trigonal As4Ga3In3P2 in P3m1, trigonal / PET-MAD-S 1.6 (machine-learned potential) / unit cell volume (12 atoms): 296.7 Å³ / volume per atom: 24.73 Å³
trigonal Cu3Fe3O8Sr2 in P-3, trigonal / r2SCAN / unit cell volume (16 atoms): 260.3 Å³
tetragonal GaIn2N4Y in I4/mmm, tetragonal / PET-OMAD-S (machine-learned potential) / unit cell volume (16 atoms): 198.0 Å³
CuInBr4 in I-4 / PBEsol / unit cell volume: 368.6 Å³ / number of atoms in the cell: 12
PbSi2CGe2 in P3m1 / PBE / unit cell volume (Z = 2): 257.6 Å³
orthorhombic GeLi2O3 in Cmc21, orthorhombic / PBEsol / unit cell volume: 255.0 Å³ / number of formula units Z: 4
cubic Au2CaIn in Fm-3m, cubic / r2SCAN-L / unit cell volume (16 atoms): 349.1 Å³ / volume per atom: 21.82 Å³
ScRuGa2 in Fm-3m / SevenNet-0 (machine-learned potential) / unit cell volume (16 atoms): 252.1 Å³
tetragonal In2La5N2Y in I4/mmm, tetragonal / WC / unit cell volume (20 atoms): 514.4 Å³
monoclinic CoI3 in C2/m, monoclinic / r2SCAN+rVV10 / unit cell volume: 497.0 Å³ / number of formula units Z: 4
UO2Cl2 in C2/m / r2SCAN+U / unit cell volume (Z = 8): 1422 Å³
Cd2MgSSe2 in P-3m1 / PET-MAD-S 1.6 (machine-learned potential) / unit cell volume (6 atoms): 127.2 Å³